BaAu2GeSe2S2 [C2], electrons | HSE06 + SOC | (PF/τ)_max (300 K): 5.1 ×10¹⁰ W/(m K² s) | (PF/τ)_max (600 K): 14 ×10¹⁰ W/(m K² s) | (PF/τ)_max (900 K): 25 ×10¹⁰ W/(m K² s)
S3Tl2Zr [#11], hole carriers | HSE06 + SOC | (PF/τ)_max (300 K): 4.2 ×10¹⁰ W/(m K² s) | (PF/τ)_max (600 K): 10 ×10¹⁰ W/(m K² s) | (PF/τ)_max (900 K): 17 ×10¹⁰ W/(m K² s)
Mg2HgZnSe4 [I-42m], holes | r2SCAN + SOC | (PF/τ)_max (300 K): 8.4 ×10¹⁰ W/(m K² s) | (PF/τ)_max (600 K): 29 ×10¹⁰ W/(m K² s) | (PF/τ)_max (900 K): 50 ×10¹⁰ W/(m K² s)
defect chalcopyrite In2Te4Zn, hole carriers | HSE06 + SOC | (PF/τ)_max (300 K): 5.9 ×10¹⁰ W/(m K² s) | (PF/τ)_max (600 K): 18 ×10¹⁰ W/(m K² s) | (PF/τ)_max (900 K): 33 ×10¹⁰ W/(m K² s)